DFT results

Boltzmann transport at a constant relaxation time (r2SCAN's bands fitted to HSE06's, with spin-orbit coupling) gives hexagonal Y2SiCl2 (P6_3mc) (temperature: 600, bands: hse06, doping: 20) a Seebeck coefficient at 600 K and a hole concentration of 10²⁰ cm⁻³ in the constant relaxation time approximation of 263 μV K⁻¹, a hole conductivity effective mass m*c (p = 10²⁰ cm⁻³, T = 600 K) of 1.07 mₑ, a complexity factor Nv*K* at a hole doping level of 10²⁰ cm⁻³ and T = 600 K of 2.4, a power factor S²σ at optimal hole doping at 600 K for a relaxation time of 10 fs of 25.7 μW/(cm K²), a maximum p-type power factor along the best axis at 600 K (τ = 10 fs) of 38.5 μW/(cm K²) and a p-type power factor anisotropy at 600 K (best-axis peak over worst-axis value at the same doping) of 447.9.